Computed values

Crystal, Space group, Theory, Cell volume (Z = 2) [Å³], Volume per atom [Å³]
Ca2MoO5, I4mm, rev-vdW-DF2, 267.7, 16.73